crystal	space group	method	result
Fe2OCl4	Pmmn, no. 59	DFT (r2SCAN)	unit-cell volume 348.6 Å³; number of atoms in the cell 14; volume per atom 24.90 Å³
ordered CdTe0.5Se0.5	P3m1, no. 156	MACE-MPA-0 (machine-learned potential)	unit-cell volume 134.0 Å³; number of atoms in the cell 4; volume per atom 33.50 Å³
ScIn3O3	P-3	DFT (r2SCAN)	unit-cell volume (70 atoms) 1161 Å³; volume per atom 16.58 Å³
Mg3ScB8	P6/mmm, no. 191	PET-OMAD-S (machine-learned potential)	unit-cell volume (12 atoms) 114.6 Å³
Ba2Ag5LaSe5S	Cm	DFT (PBEsol)	unit-cell volume (Z = 2) 694.5 Å³
half-Heusler NiZnSb	-	DFT (PBEsol)	unit-cell volume 200.8 Å³; number of formula units Z 4
ScBiO3	Pnma	SevenNet-l3i5 (machine-learned potential)	unit-cell volume (20 atoms) 267.0 Å³
BaSi2O2N2	P21	DFT (r2SCAN)	unit-cell volume (Z = 2) 191.8 Å³; volume per atom 13.70 Å³